Simulation summary

formula; symmetry; method; result
F₆InSc; #163; GGA-PBE; unit-cell volume (16 atoms) 243.5 Å³
C8H11N3O3S; P-1; r2SCAN+rVV10; unit-cell volume (Z = 2) 500.2 Å³
AlBa₂MgZn; #8; PET-OMat-S (machine-learned potential); unit-cell volume (10 atoms) 329.9 Å³
AgGa₂Sc₃; #123; GAM; "unit-cell volume 118.1 Å³; number of formula units Z 1"
ordered Cd₀.₅Zn₀.₅S₀.₅Se₀.₅; #156; GGA-PBEsol; "unit-cell volume 93.96 Å³; number of atoms in the cell 4"
NaPaRb₂S₄; #10; r2SCAN+rVV10; unit-cell volume (Z = 1) 221.1 Å³
AuIn2AsS2; I-4m2; LDA; "unit-cell volume 293.0 Å³; number of atoms in the cell 12; volume per atom 24.41 Å³"
Ca₂InLi; #225; PBE+D3(BJ); "unit-cell volume 438.3 Å³; number of formula units Z 4"